Task: estimate the DFT (r2SCAN) result for Fe2Co (P4/mmm).
Answer: states at the Fermi level per eV per atom of its element (Fe 3d) 0.35 and states at the Fermi level per eV per atom of its element (Co 3d) 0.19

Task: estimate the r2SCAN+rVV10 result for antiperovskite Sr3PbO (Pm-3m).
Answer: states at the Fermi level per eV per atom of its element (Sr 4d) 0.003, states at the Fermi level per eV per atom of its element (Pb 6s) 0.00, states at the Fermi level per eV per atom of its element (Pb 6p) 0.004 and states at the Fermi level per eV per atom of its element (O 2p) 0.00

Q: What does r2SCAN+U give for V6O7F5 (Pm)?
A: The states at the Fermi level per eV per atom of its element (V 3d) is 0.60, the states at the Fermi level per eV per atom of its element (O 2p) is 0.15 and the states at the Fermi level per eV per atom of its element (F 2p) is 0.026.

Q: What does DFT (r2SCAN) give for Ti3S4 (Cmmm)?
A: The states at the Fermi level per eV per atom of its element (Ti 3d) is 1.17 and the states at the Fermi level per eV per atom of its element (S 3p) is 0.11.

Q: What does DFT (r2SCAN) give for TlMnUS3 (Cmcm)?
A: The states at the Fermi level per eV per atom of its element (Tl 6s) is 0.002, the states at the Fermi level per eV per atom of its element (Tl 6p) is 0.015, the states at the Fermi level per eV per atom of its element (Mn 3d) is 0.17, the states at the Fermi level per eV per atom of its element (U 6d) is 0.14, the states at the Fermi level per eV per atom of its element (U 5f) is 0.85 and the states at the Fermi level per eV per atom of its element (S 3p) is 0.027.

Task: estimate the DFT (r2SCAN) result for La6Ni3Sn14 (Pmm2).
Answer: states at the Fermi level per eV per atom of its element (La 5d) 0.41, states at the Fermi level per eV per atom of its element (La 4f) 0.096, states at the Fermi level per eV per atom of its element (Ni 3d) 0.37, states at the Fermi level per eV per atom of its element (Sn 5s) 0.048 and states at the Fermi level per eV per atom of its element (Sn 5p) 0.26

Task: estimate the DFT (r2SCAN) result for ScCuZn (P-62m).
Answer: states at the Fermi level per eV per atom of its element (Sc 3d) 1.08, states at the Fermi level per eV per atom of its element (Cu 3d) 0.087 and states at the Fermi level per eV per atom of its element (Zn 3d) 0.010

Q: What does DFT (r2SCAN) give for RhPtIn4 (P4/mmm)?
A: The states at the Fermi level per eV per atom of its element (Rh 4d) is 0.52, the states at the Fermi level per eV per atom of its element (Pt 5d) is 0.21, the states at the Fermi level per eV per atom of its element (In 5s) is 0.061 and the states at the Fermi level per eV per atom of its element (In 5p) is 0.33.

Task: estimate the DFT (r2SCAN) result for Ti3Sb (I4/mcm).
Answer: states at the Fermi level per eV per atom of its element (Ti 3d) 0.87, states at the Fermi level per eV per atom of its element (Sb 5s) 0.007 and states at the Fermi level per eV per atom of its element (Sb 5p) 0.065

Task: estimate the DFT (r2SCAN) result for Nd2Mn3Cu9As7 (P-6).
Answer: states at the Fermi level per eV per atom of its element (Nd 5d) 0.18, states at the Fermi level per eV per atom of its element (Mn 3d) 0.11, states at the Fermi level per eV per atom of its element (Cu 3d) 0.031, states at the Fermi level per eV per atom of its element (As 4s) 0.005 and states at the Fermi level per eV per atom of its element (As 4p) 0.083

Q: What does DFT (r2SCAN) give for NbNi9Ge2 (P4/mmm)?
A: The states at the Fermi level per eV per atom of its element (Nb 4d) is 0.26, the states at the Fermi level per eV per atom of its element (Ni 3d) is 0.33, the states at the Fermi level per eV per atom of its element (Ge 4s) is 0.004 and the states at the Fermi level per eV per atom of its element (Ge 4p) is 0.31.

Q: What does DFT (r2SCAN) give for Ni12CuZn3 (P4/mmm)?
A: The states at the Fermi level per eV per atom of its element (Ni 3d) is 0.73, the states at the Fermi level per eV per atom of its element (Cu 3d) is 0.28 and the states at the Fermi level per eV per atom of its element (Zn 3d) is 0.023.

Task: estimate the DFT (r2SCAN) result for MnFe2Ge3 (Cmmm).
Answer: states at the Fermi level per eV per atom of its element (Mn 3d) 0.66, states at the Fermi level per eV per atom of its element (Fe 3d) 0.60, states at the Fermi level per eV per atom of its element (Ge 4s) 0.027 and states at the Fermi level per eV per atom of its element (Ge 4p) 0.18

Q: What does DFT (r2SCAN) give for Ti5Sn (Cmmm)?
A: The states at the Fermi level per eV per atom of its element (Ti 3d) is 0.64, the states at the Fermi level per eV per atom of its element (Sn 5s) is 0.006 and the states at the Fermi level per eV per atom of its element (Sn 5p) is 0.099.

Q: What does DFT (r2SCAN) give for YPt5Ge2 (Immm)?
A: The states at the Fermi level per eV per atom of its element (Y 4d) is 0.47, the states at the Fermi level per eV per atom of its element (Pt 5d) is 0.42, the states at the Fermi level per eV per atom of its element (Ge 4s) is 0.057 and the states at the Fermi level per eV per atom of its element (Ge 4p) is 0.34.

Task: estimate the DFT (r2SCAN) result for Pd12Ag3Sb (P4/mmm).
Answer: states at the Fermi level per eV per atom of its element (Pd 4d) 1.09, states at the Fermi level per eV per atom of its element (Ag 4d) 0.10, states at the Fermi level per eV per atom of its element (Sb 5s) 0.13 and states at the Fermi level per eV per atom of its element (Sb 5p) 0.31